With HSE06+D3, we obtain for CuHg2GaSe4 (I-42m) a magnetic moment of 0.00 μB per formula unit.
Calculations on beta-VO(PO4) with r2SCAN yield a magnetic moment of 0.00 μB per formula unit.
Calculations on orthorhombic Au1 Fe1 Pd1 (Cmcm) with r2SCAN yield a magnetic moment of 3.47 μB per formula unit.
With PBEsol, we obtain for orthorhombic As3 Nb2 Ru3 Ti1 (Amm2) a magnetic moment of 0.00 μB per formula unit.
Calculations on cubic Re1 Tc1 Zr2 (Fm-3m) with r2SCAN+rVV10 yield a magnetic moment of 0.00 μB per formula unit.
Calculations on tetragonal Ag1 Nd1 Sb2 (P4/nmm) with r2SCAN+rVV10 (remark: 4f moments left out) yield a magnetic moment of 0.00 μB per formula unit.
With PBEsol, we obtain for monoclinic Co2 Pd1 Pt1 (C2/m) (remark: another spin order may be lower) a magnetic moment of 4.24 μB per formula unit.
Calculations on tetragonal Cu5 Ni4 (I4/mmm) with r2SCAN (remark: other calculations of this phase find no net moment) yield a magnetic moment of 1.71 μB per formula unit.
Calculations on rhombohedral Cr1 F6 Sr1 (R-3m) with mBEEF (remark: another spin order may be lower) yield a magnetic moment of 2.0 μB per formula unit.
With LDA, we obtain for trigonal Hf1 S2 Se2 V1 (P-3m1) (remark: another spin order may be lower) a magnetic moment of 0.74 μB per formula unit.
With r2SCAN, we obtain for tetragonal C1 Fe1 La1 (P4_2/mmc) a magnetic moment of 0.00 μB per formula unit.
With PBEsol, we obtain for cubic Fe3 Pd1 (Pm-3m) (remark: not the ground state; doubtful: the cells may be in different spin or electronic states, so their differences needn't come from the stated change) a magnetic moment of 7.73 μB per formula unit.
With r2SCAN+rVV10, we obtain for monoclinic In5 S8 Tl1 (Cm) a magnetic moment of 0.00 μB per formula unit.
Calculations on triclinic Al4 Cu8 In4 S1 Te15 (P1) with r2SCAN yield a magnetic moment of 0.00 μB per formula unit.
Calculations on hexagonal C1 Cu1 V2 (P6_3/mmc) with r2SCAN yield a magnetic moment of 0.00 μB per formula unit.
With WC, we obtain for tetragonal Co3 Ni3 Pt2 (P4mm) (remark: another spin order may be lower) a magnetic moment of 7.80 μB per formula unit.
With r2SCAN, we obtain for tetragonal Cu2 Ni7 O9 (I4/mmm) a magnetic moment of 0.00 μB per formula unit.
Calculations on Sr2IrRuFe2Si4 (C222) with r2SCAN (remark: another spin order may be lower) yield a magnetic moment of 2.85 μB per formula unit.
Calculations on orthorhombic Co1 Fe1 Ni2 (Pmm2) with r2SCAN (remark: another spin order may be lower) yield a magnetic moment of 6.06 μB per formula unit.
With r2SCAN+rVV10, we obtain for tetragonal Ca1 Ir2 Si2 (I4/mmm) a magnetic moment of 0.00 μB per formula unit.
With r2SCAN, we obtain for monoclinic C3 Nd4 O4 (P2/m) (remark: 4f moments left out) a magnetic moment of 0.00 μB per formula unit.
With rev-vdW-DF2, we obtain for rhombohedral Bi2Se3 a magnetic moment of 0.00 μB per formula unit.
Calculations on tetragonal Ni8 Ru1 (I4/mmm) with HSE12s yield a magnetic moment of 9.49 μB per formula unit.
With r2SCAN, we obtain for monoclinic Be1 Cu2 Se4 Si1 (Pc) a magnetic moment of 0.00 μB per formula unit.
With PBEsol, we obtain for monoclinic Cu2 Mn1 S1 Se3 Si1 (Cm) (remark: another spin order may be lower) a magnetic moment of 5.00 μB per formula unit.
With r2SCAN, we obtain for cubic Al2 Mg1 S4 (I-43d) a magnetic moment of 0.00 μB per formula unit.
With r2SCAN, we obtain for triclinic K3 Ni1 O6 (P-1) a magnetic moment of 0.00 μB per formula unit.
With rev-vdW-DF2, we obtain for monoclinic Bi1 S2 (C2/m) a magnetic moment of 0.00 μB per formula unit.
With vdW-DF-cx, we obtain for NaCaBiI6 (P312) a magnetic moment of 0.00 μB per formula unit.
With r2SCAN, we obtain for rhombohedral Bi1 Cu1 Se1 Te1 (R3m) a magnetic moment of 0.00 μB per formula unit.
Calculations on tetragonal Mn1 Pt2 Ti1 (P4/mmm) with r2SCAN yield a magnetic moment of 2.91 μB per formula unit.
With HSEsol, we obtain for monoclinic Co1 Fe8 Ni3 (P2/m) (remark: another spin order may be lower) a magnetic moment of 28.95 μB per formula unit.